crystal & space group & case & method & remark & resistivity ρ at 300 K [μΩ cm] \\
\hline
Ga₁₂PtY₄ & Im3̄m, cubic & - & r²SCAN & - & 29 \\
AuIn₃Ti₄ & P4/mmm, tetragonal & - & r²SCAN & - & 31 \\
Hf₅N₅Zr & C2/m, monoclinic & - & r²SCAN & - & 37 \\
MgNi3Si2 & P63/mmc & - & r²SCAN & - & 11 \\
Mo₇Ta & Cmmm, orthorhombic & - & PBEsol & - & 5 \\
SrPd2SnSi & P4/nmm & - & PBEsol with spin–orbit coupling & - & 30 \\
Ti3NbAl4 & C2/m & - & PBEsol & - & 25 \\
AlAuCa & Pnma, orthorhombic & - & r²SCAN & - & 19 \\
AlAsHf₄ & I422, tetragonal & - & PBEsol with spin–orbit coupling & - & 33 \\
ScTaAg & P4/nmm & - & r²SCAN & - & 22 \\
Ba₂CuIr & R3m, rhombohedral & - & r²SCAN & doubtful & 22 \\
Ag₂Al₄MoNb & P4̄m2, tetragonal & - & r²SCAN & - & 53 \\
Heusler MgYZn₂ & - & - & PBEsol & - & 12 \\
Sr₃Zn & P4/mmm, tetragonal & - & r²SCAN & - & 25 \\
Al₉LaSr₂ & R3̄m, rhombohedral & on the lattice of Ca2LaAl9 & r²SCAN & - & 31 \\
Mo₃W₅ & I4̄m2, tetragonal & - & r²SCAN & - & 6 \\
WVC2 & Amm2 & - & r²SCAN & - & 70 \\
Ta2W2Cu & I4/mmm & - & PBEsol & - & 29 \\
MnN₃Th₂ & Immm, orthorhombic & - & PBEsol & - & 46 \\
Ca₃Pr₃Si₄ & Amm2, orthorhombic & - & r²SCAN & - & 124 \\
Ti4InGeC2 & P-6m2 & - & r²SCAN & - & 20 \\
PPd₅Sn & P4/mmm, tetragonal & - & r²SCAN & - & 20 \\
TaMo4N5 & Amm2 & - & PBEsol & - & 37 \\
Al₂GaLaPd & Imm2, orthorhombic & - & r²SCAN & - & 25 \\